{"compound": "CuAu-ordered GaP₀.₅As₀.₅", "method": "DFT-r2SCAN", "unit cell volume [Å³]": 86.75, "number of atoms in the cell": 4}
{"compound": "MgLa2BiO6", "space_group": "R-3", "method": "r2SCAN+rVV10", "unit cell volume (hexagonal axes, Z = 3) [Å³]": 418.8, "volume per atom [Å³]": 13.96}
{"compound": "BiCu₂LaS₄", "space_group": "No. 4", "method": "DFT-PBE", "unit cell volume [Å³]": 336.8, "number of atoms in the cell": 16}
{"compound": "SSe₃Te₂Ti₃", "space_group": "No. 156", "method": "rev-vdW-DF2", "unit cell volume [Å³]": 205.3, "number of formula units Z": 1}
{"compound": "AuFHgSe", "space_group": "No. 11", "method": "DFT-r2SCAN", "unit cell volume (8 atoms) [Å³]": 183.3}
{"compound": "B₃MnSiSm", "space_group": "No. 55", "method": "DFT-PBE", "unit cell volume [Å³]": 279.8, "number of formula units Z": 4}
{"compound": "rock-salt hafnium mononitride", "method": "DFT-PBE", "unit cell volume [Å³]": 94.14, "number of atoms in the cell": 8, "volume per atom [Å³]": 11.77}
{"compound": "NSc₆Zr₂", "space_group": "No. 164", "method": "DFT-r2SCAN", "unit cell volume (9 atoms) [Å³]": 195.1}
{"compound": "Ge₂N₄Sn", "space_group": "No. 74", "method": "r2SCAN+rVV10", "unit cell volume [Å³]": 306.1, "number of formula units Z": 4}
{"compound": "P₄Ru₆Sc", "space_group": "No. 187", "method": "LAK", "unit cell volume [Å³]": 154.4, "number of formula units Z": 1}
{"compound": "AgW₂", "space_group": "No. 65", "method": "DFT-PBE", "unit cell volume (12 atoms) [Å³]": 196.8}
{"compound": "CeO₆SbV", "space_group": "No. 163", "method": "r2SCAN+U", "unit cell volume (Z = 2) [Å³]": 229.3}
{"compound": "B₂LaNiRu", "space_group": "No. 119", "method": "DFT-r2SCAN", "unit cell volume (10 atoms) [Å³]": 144.6}
{"compound": "Cu₂Ga₂SSe₃", "space_group": "No. 5", "method": "DFT-PBEsol", "unit cell volume [Å³]": 330.6, "number of formula units Z": 2}
{"compound": "MnMoV₂", "space_group": "No. 123", "method": "DFT-r2SCAN", "unit cell volume [Å³]": 52.17, "number of atoms in the cell": 4}
{"compound": "CInTi₂", "space_group": "No. 160", "method": "DFT-r2SCAN", "unit cell volume (hexagonal axes) [Å³]": 180.4, "number of formula units Z": 3}
{"compound": "Hg₂SeTe₂Zn", "space_group": "No. 44", "method": "SOGGA11", "unit cell volume (Z = 2) [Å³]": 404.8}
{"compound": "C15 V₂Zr", "space_group": "No. 227", "method": "PET-OMat-S (machine-learned potential)", "unit cell volume [Å³]": 396.8, "number of atoms in the cell": 24}
{"compound": "BaCuGe₂", "space_group": "No. 166", "method": "BLYP", "unit cell volume (hexagonal axes, 12 atoms) [Å³]": 304.2}
{"compound": "Br₈CdK₃Na₃", "space_group": "No. 166", "method": "r2SCAN+rVV10", "unit cell volume (hexagonal axes) [Å³]": 1408, "number of atoms in the cell": 45}
{"compound": "SrPdSn3", "space_group": "I4mm", "method": "DFT-HSE06", "unit cell volume (Z = 2) [Å³]": 262.3}
{"compound": "MgPb2SnSe4", "space_group": "C2/m", "method": "DFT (LDA)", "unit cell volume [Å³]": 402.4, "number of formula units Z": 2}
{"compound": "yttrium nickel borocarbide", "space_group": "No. 139", "method": "DFT-r2SCAN", "unit cell volume [Å³]": 128.8, "number of atoms in the cell": 12}
{"compound": "wurtzite zinc(II) selenide", "space_group": "No. 186", "method": "DFT-r2SCAN", "unit cell volume [Å³]": 90.99, "number of formula units Z": 2}